First-principles data

[DFT-r2SCAN] CaCe2PN5 (No. 140): density = 5.98 g/cm³, energy above competing phases = 25 meV/atom, cohesive energy = 5.56 eV/atom
[DFT-r2SCAN] Ir4Si3As (No. 36): density = 13.13 g/cm³, cohesive energy = 6.29 eV/atom, states at Fermi level = 0.19 per eV per atom
[DFT-r2SCAN] Fe5Pd7 (No. 12): density = 10.12 g/cm³, energy above competing phases = 32 meV/atom, cohesive energy = 4.44 eV/atom, states at Fermi level = 0.64 per eV per atom
[DFT-r2SCAN] Ag2HfS3 (No. 64): density = 6.68 g/cm³, energy above competing phases = 7 meV/atom, cohesive energy = 4.45 eV/atom
[DFT-r2SCAN] PbSiTeO6 (No. 149): density = 6.471 g/cm³, mean distance to the nearest neighbour = 1.901 Å, lattice constant a = 4.971 Å, lattice constant c = 5.502 Å, mean distance from the Si site to its 6 nearest neighbours = 1.802 Å
[r2SCAN+rVV10] bismuth(III) sulfide (Bi2S3) (No. 14): density = 6.68 g/cm³, energy above competing phases = 98 meV/atom, cohesive energy = 3.22 eV/atom; vs expt.: Bi2S3 (Pnma): cohesive energy = 1393.7 kJ/mol (298 K, standard enthalpy of atomisation); Bi2S3 (orthorhombic, Pnma): density = 6.78 g/cm³ (298 K)
[r2SCAN+D4] Zn8WP8Se7S16 (Cm): density = 3.98 g/cm³, energy above competing phases = 184 meV/atom
[DFT-PBEsol] LiAgO2 (Pmna): density = 5.331 g/cm³, mean distance to the nearest neighbour = 1.993 Å, lattice constant a = 5.339 Å, lattice constant b = 4.702 Å, lattice constant c = 3.643 Å, mean distance from the Li site to its 4 nearest neighbours = 2.010 Å